Computed values

Sc₂Co₃Si in P6₃/mmc by DFT (r2SCAN) -> phonon free energy at 50 K 39 meV/atom, phonon free energy at 100 K 37 meV/atom, phonon free energy at 200 K 24 meV/atom, phonon free energy at 298 K 1 meV/atom, phonon free energy at 600 K -112 meV/atom, phonon free energy at 1000 K -320 meV/atom
ordered Hg₀.₅Zn₀.₅Se in Cm, p-type conduction by HSE06 + spin-orbit coupling -> thermopower at 300 K for a doping level of 1e+18 cm⁻³ 410 μV K⁻¹, thermopower at 300 K for a doping level of 1e+19 cm⁻³ 227 μV K⁻¹, thermopower at 300 K for a doping level of 1e+20 cm⁻³ 107 μV K⁻¹, thermopower at 300 K for a doping level of 1e+21 cm⁻³ 43 μV K⁻¹
rhombohedral LaAlO3 in R-3c, vacancy of Al next to interstitial H by hybrid DFT (HSE06) (remark: the host may rearrange around v_Al–H_i(0); the host may rearrange around v_Al(-1); a level of v_Al–H_i may be missing) -> pairing energy (V_Al′ + Hᵢ• -> (V_Al–Hᵢ)×, energy released on pairing) 2.10 eV
BaSrAg2Te2F2 in P4mm, F vacancy by r2SCAN with HSE06 band edges -> photoluminescence linewidth at 300 K for recombination of a valence-band hole with the defect in charge state 0 0.37 eV
MgIn₁₂Ga₆ in R3̄ by DFT (r2SCAN) -> electric field gradient V_zz at Mg 2.39 ×10²¹ V/m², asymmetry parameter η of the Mg EFG tensor 0.00, magnitude of e²qQ/h at the Mg site 11.5 MHz, highest-frequency Mg NQR line 3.45 MHz, electric field gradient V_zz at Ga 1.94 ×10²¹ V/m², asymmetry parameter η of the Ga EFG tensor 0.59
Na2Ni2FeO6 in C2/m by hybrid DFT (HSE06) -> theoretical minimum vertical gap between the valence and conduction bands 2.30 eV
P63/mmc V2AlC(0001) on P63/mmc WSe2(0001) by r2SCAN+rVV10 -> shortest interatomic distance across the interface 2.43 Å, dipole potential step across the interface 0.73 eV
Pd₂As₂O₇ in C2/c by DFT (r2SCAN) -> second-order elastic constant C44 50.7 GPa, second-order elastic constant C55 36.5 GPa, second-order elastic constant C66 38.6 GPa, second-order elastic constant C15 -14.2 GPa, second-order elastic constant C25 12.8 GPa, second-order elastic constant C35 13.5 GPa
AgHg2GaS4 in I-42m, at 300 K by DFT (r2SCAN) -> a-axis lattice thermal conductivity 0.43 W/mK, LTC along the b-axis 0.43 W/mK, lattice thermal conductivity along the c axis 0.29 W/mK
Rb₄Ge₉ in I4mm by DFT (r2SCAN) -> ρ 3.78 g cm⁻³, decomposition energy ΔE_d (compound minus competing phases) 38 meV/atom, cohesive energy of the solid 3.06 eV atom⁻¹
Sc₃GaO in Pm3̄m, constrained to the Sc₃FeO lattice by DFT (r2SCAN) -> mean distance to the closest neighbouring atom 2.356 Å, average distance from the Ga site to its 12 nearest neighbors 3.077 Å
K₂MnF₅ (potassium pentafluoromanganate(III)) in C2/c by r2SCAN+U -> n-type DOS effective mass 11 m_0, N_c at 300 K 9.1e+20 per cm³, energy of the next same-spin conduction band above the lowest conduction band 1.98 eV, valence-band hole effective mass 5.2 m_0, valence band DOS mass 10 m_0, effective density of states in the valence band at 300 K 8e+20 per cm³
MnPd₆Cu in P4/mmm by DFT (r2SCAN) -> ΔE_f -0.21 eV atom⁻¹
BaCu2Sb2Se6 in P-1, (010) surface, 20.4 Å film by hybrid DFT (HSE06) -> surface energy 0.06 J m-2
MgPd₂In₂ in P3̄m1 by DFT (r2SCAN) -> Re ε_r at 633 nm wavelength -2.2, imaginary part of the dielectric function at 633 nm 7.7
Sr₇Mg₁₆HgP₁₆ in Cm by r2SCANh -> theoretical energy band gap 1.75 eV
SrHfO₃ (strontium hafnate) in R3̄, (0001) plane strained biaxially by +1% by DFT (r2SCAN) -> V/N 15.0 Å^3/atom
Ti₂Pt₂Au in P4/mbm by DFT (r2SCAN) -> N(E_F) 0.70 per eV per atom
Cu3PS4 in Pmn21 by an optimally tuned hybrid (PBE-based, with a spin-orbit correction) -> offset of the lowest direct gap above the band gap, calculated with the optimally tuned hybrid 0.09 eV
SnGe₂Se₆ in C2/c by hybrid DFT (HSE06) -> theoretical minimum vertical gap between the valence and conduction bands 2.01 eV, bandgap calculated with spin–orbit coupling (SOC) 1.92 eV, theoretical direct band gap with SOC 1.92 eV
Si2ON2 in Cmc21, Ti on Si's site by r2SCAN with HSE06 band edges -> (-1/0) acceptor level above the valence band 4.65 eV, (-1/0) acceptor level below the conduction band 1.95 eV
ordered Sr₀.₅Ca₀.₅Se in R3̄m, T = 300 K by r2SCAN+rVV10 -> lattice thermal conductivity κ_L 9.7 W/mK, κ_lat without phonon-isotope scattering 10 W/mK, lattice thermal conductivity κ_L for 100 nm grains 6.8 W/mK, phononic thermal diffusivity 6.9 mm²/s, constant-volume heat capacity 1.42 MJ/(m³ K), heat-capacity-weighted mean anharmonic linewidth relative to frequency (%) 0.78
TiRuAl in Cmcm by DFT (r2SCAN) -> ΔE_f -0.67 eV atom⁻¹
Mg₃SnO in Pm3̄m by DFT (LDA) -> V/N 15.8 Å^3/atom
half-Heusler TiPtGe in F-43m by DFT (PBEsol) -> lowest zone-center optical phonon frequency (negative if imaginary) 199.4 cm-1
CaScZn₄ in F4̄3m by DFT (r2SCAN) -> Re ε_r at 633 nm wavelength -16, imaginary part of the dielectric function at 633 nm 10
ZrPd₄Al₃ in R3̄m by DFT (r2SCAN) -> Im ε_inter at ħω = 3 eV 11, Im ε_inter at ħω = 5 eV 7.4
BaPdZn in P2₁3 by DFT (r2SCAN) -> Ba 5d PDOS at E_F (states/eV/Ba atom) 0.87, Pd 4d PDOS at E_F (states/eV/Pd atom) 0.16, Zn 3d PDOS at E_F (states/eV/Zn atom) 0.010
TiTa₂W₂B₄C₃ in P6̄m2 by DFT (r2SCAN) -> V/N 9.8 Å^3/atom
Ta₆O in C2/m, (001) plane strained biaxially by -1.2% by DFT (PBEsol) (remark: without LO-TO splitting) -> ω_max(Γ) 657 cm-1
ordered Zr₀.₂₅Ti₀.₇₅N in Cmmm by DFT (r2SCAN) -> V/N 10.2 Å^3/atom
pseudocubic Si₃P₄ in P4̄3m, biaxially strained by +1.5% in the (110) plane, cell otherwise fixed by vdW-DF -> strain energy per atom 4.425 meV/atom, average in-plane stress (tensile positive) 2.335 GPa